First-principles data

* Ca2HgN (P63/mmc, No. 194): r²SCAN+rVV10 cell volume (Z = 2) 169.9 Å³
* ordered Sn0.4Ge0.6 (R-3m, No. 166): PBEsol volume of the unit cell (hexagonal axes, 30 atoms) 825.7 Å³
* Ir2CuZn (P4mm): LDA unit cell volume 52.13 Å³, number of atoms in the cell 4
* Mn2AlZn (P4/mmm, No. 123): PBEsol unit cell volume 50.03 Å³, number of atoms in the cell 4
* ZnTe (zinc telluride) (P63/mmc, No. 194): HSE06 (remark: doubtful: it relaxed to a cell whose proportions differ from the given one's by over 8%) cell volume 124.4 Å³, number of formula units Z 2
* Ge3N2O3 (Cmcm, No. 63): PBEsol volume of the conventional unit cell (Z = 4) 343.5 Å³
* VSiO3 (C2/c): r²SCAN+U unit cell volume 421.2 Å³, number of atoms in the cell 40
* MgCdCo2O4 (Pm): MACE-MPA-0 (machine-learned potential) unit cell volume 106.4 Å³, number of formula units Z 1, volume per atom 13.30 Å³
* Fe2Rh5Zn (I4/mmm): r2SCAN unit cell volume (16 atoms) 214.9 Å³
* 2H-WS2 (P63/mmc): rev-vdW-DF2 cell volume V 107.9 Å³, number of atoms in the cell 6
* In2Al2BP5 (Cm, No. 8): HSE06 cell volume (Z = 2) 403.9 Å³
* Bi4Sb4S6Te3Se3 (Pm, No. 6): PBE+D3 unit cell volume 562.8 Å³, number of atoms in the cell 20, volume per atom 28.14 Å³
* Sc8Fe3RuPd4 (I4/mmm, No. 139): r2SCAN unit-cell volume 528.9 Å³, number of atoms in the cell 32
* NaNi2In2 (C2/m, No. 12): PBEsol unit-cell volume 194.9 Å³, number of atoms in the cell 10, volume per atom 19.49 Å³
* TiS2 (titanium(IV) sulfide) (P-3m1, No. 164): LDA unit cell volume 52.01 Å³, number of atoms in the cell 3, volume per atom 17.34 Å³
* 15R-silicon carbide: r2SCAN volume of the conventional unit cell (hexagonal axes) 309.7 Å³, number of atoms in the cell 30
* HfTiCN (I41md, No. 109): r2SCAN cell volume V (16 atoms) 176.2 Å³, volume per atom 11.02 Å³
* Sc5Ta (Amm2, No. 38): r2SCAN unit-cell volume (12 atoms) 276.7 Å³
* GaAl3PAs3 (Cm, No. 8): rMS-RPBEl unit cell volume 364.9 Å³, number of formula units Z 2
* Fe4SbAs (Imma, No. 74): HSE06 conventional cell volume 378.5 Å³, number of formula units Z 4
* MnFeF5 (P21/c, No. 14): r²SCAN+U cell volume V 731.9 Å³, number of atoms in the cell 56
* Pd4AuIn (C2/m, No. 12): r2SCAN volume of the unit cell 192.4 Å³, number of atoms in the cell 12
* Co3FePdNi3 (P4mm): HSE06 cell volume 96.00 Å³, number of atoms in the cell 8, volume per atom 12.00 Å³
* UV3O10 (P-1, No. 2): r²SCAN+U volume of the unit cell 340.8 Å³, number of formula units Z 2